Crystal	Space group	Case	Theory	Remark	Result	measured
tetragonal hafnium palladium nickel germanide HfPdNi<sub>2</sub>Ge<sub>2</sub>	P4mm, no. 99	-	DFT-PBEsol	-	DOS near E<sub>F</sub> (about ±0.2 eV) 1.033 states/eV per atom; G<sub>VRH</sub> 32.99 GPa; VRH Young's modulus 92.77 GPa; elastic constant C<sub>11</sub> 196.1 GPa; elastic constant C<sub>12</sub> 127.2 GPa; elastic constant C<sub>13</sub> 155.4 GPa	-
orthorhombic intermetallic TmPtGa	Pnma, no. 62	(210)-oriented surface	RPBE	on (210), next to Ga and Tm	RPBE activation energy for N<sub>2</sub>* dissociation 2.26 eV; activation barrier E<sub>a</sub> for dissociating gaseous N<sub>2</sub> on the surface, calculated with the RPBE functional 2.05 eV; E<sub>TS</sub> for N<sub>2</sub> dissociation in RPBE 2.053 eV	-
potassium hexafluorouranate(IV) (K2UF6)	P-62m, no. 189	-	hybrid DFT (HSE06)	-	high-frequency dielectric constant ε<sub>∞</sub> 2.28; index of refraction (n) 1.51; double refraction 0.054; sub-gap reflectivity R 0.041; electronic polarizability volume 9.87 Å³ per formula unit	K2UF6 (phase not stated): refractive index 1.484 (at 589 nm, middle principal value)
triclinic C<sub>7</sub>H<sub>5</sub>CuN<sub>5</sub>O<sub>3</sub>	P-1, no. 2	-	r2SCAN+rVV10	-	G-modulus 8.8 GPa; Young modulus 22.9 GPa; Poisson's ratio 0.30; mass density 2.07 g/cc; bulk modulus (K) 13.9 GPa; A<sub>U</sub> 7.5	-
spinel trinickel tetrasulfide	-	-	DFT (r2SCAN)	-	partial DOS of Ni 3d states at E<sub>F</sub> per eV and Ni atom 0.45; partial DOS of S 3p states at E<sub>F</sub> per eV and S atom 0.33	-
orthorhombic intermetallic KSrBi	Pnma, no. 62	-	r2SCAN+rVV10	-	effective mass of electrons along the crystallographic a axis 0.14 m₀; electron effective mass along [010] 0.17 m₀; electron m* (∥ c) 0.20 m₀	-
Ca6FeN5	P63/mcm	(10-12) surface, ending in Ca over N, Ca, N, Ca and Fe, from the bulk band edges	hybrid DFT (HSE06)	-	surface EA 0.96 eV	-
Mo<sub>3</sub>Ca gate electrode on a-HfO<sub>2</sub>	-	-	r2SCAN with HSE06 band edges	a learned potential made the glass; doubtful	p-type SBH 4.619 eV	-